When SnAgH2F8 in P-1 is calculated with r2SCAN+rVV10, the nearest neighbours (H–F) is 1.01 Å, the nearest neighbours (Sn–F) is 1.90 Å and the nearest neighbours (Ag–F) is 2.07 Å.
We ran r²SCAN on Mg4Zr5 in I4/mmm and found that its nearest neighbours (Zr–Zr) is 3.09 Å and its nearest neighbours (Mg–Mg) is 3.12 Å.
When SnCdCa2Br8 in P2/m is calculated with r2SCAN+rVV10, the nearest neighbours (Cd–Br) is 2.76 Å, the nearest neighbours (Ca–Br) is 2.88 Å and the nearest neighbours (Sn–Br) is 2.95 Å.
When Y3IrAl3SnGe in P-6 is calculated with r²SCAN, the nearest neighbours (Ir–Al) is 2.66 Å, the nearest neighbours (Al–Ge) is 2.82 Å, the nearest neighbours (Al–Sn) is 2.87 Å and the nearest neighbours (Y–Ir) is 2.89 Å.
We ran r²SCAN on Ga2Mn3Tm3Si in P-62m and found that its nearest neighbours (Mn–Si) is 2.60 Å, its nearest neighbours (Mn–Ga) is 2.76 Å and its nearest neighbours (Tm–Si) is 2.91 Å.
When Pd12Au6Sn in R-3 is calculated with r²SCAN, the nearest neighbours (Pd–Pd) is 2.79 Å, the nearest neighbours (Pd–Au) is 2.80 Å and the nearest neighbours (Pd–Sn) is 2.80 Å.
We ran r²SCAN on ZnCoY in Pnma and found that its nearest neighbours (Co–Zn) is 2.51 Å and its nearest neighbours (Y–Co) is 2.86 Å.
When RbK2Cu2Cl7 in I4/mmm is calculated with r2SCAN+U+rVV10, the nearest neighbours (Cu–Cl) is 2.32 Å, the nearest neighbours (K–Cl) is 3.09 Å and the nearest neighbours (Rb–Cl) is 3.38 Å.
We ran r2SCAN+U on MnAgF5 in P-1 and found that its nearest neighbours (Mn–F) is 1.82 Å and its nearest neighbours (Ag–F) is 2.14 Å.
We ran r2SCAN+rVV10 on Sr5GeSb2 in Pnma and found that its nearest neighbours (Sr–Ge) is 3.07 Å and its nearest neighbours (Sr–Sb) is 3.41 Å.
When Pa2Co4GaP3 in P-4m2 is calculated with r²SCAN, the nearest neighbours (Co–P) is 2.19 Å, the nearest neighbours (Co–Ga) is 2.32 Å and the nearest neighbours (Pa–P) is 2.96 Å.
We ran r²SCAN on Rh6Mg2N in Fm-3m and found that its nearest neighbours (Rh–N) is 2.02 Å and its nearest neighbours (Mg–Rh) is 2.78 Å.
When In13Ir4Ba2 in Cmc21 is calculated with r²SCAN, the nearest neighbours (Ir–In) is 2.60 Å and the nearest neighbours (Ba–In) is 3.43 Å.
When RuMgP in P4/nmm is calculated with r²SCAN, the nearest neighbours (Ru–P) is 2.37 Å and the nearest neighbours (Mg–P) is 2.59 Å.
When Pt7Pd3Mn2 in Fmmm is calculated with r²SCAN, the nearest neighbours (Mn–Pd) is 2.75 Å, the nearest neighbours (Pt–Pt) is 2.75 Å and the nearest neighbours (Pd–Pt) is 2.76 Å.
We ran r2SCAN+rVV10 on C12H20N12Na2NiO18 in P-1 and found that its nearest neighbours (O–H) is 0.97 Å, its nearest neighbours (N–H) is 1.04 Å, its nearest neighbours (C–O) is 1.22 Å, its nearest neighbours (C–N) is 1.35 Å, its nearest neighbours (Ni–O) is 1.85 Å and its nearest neighbours (Na–O) is 2.29 Å.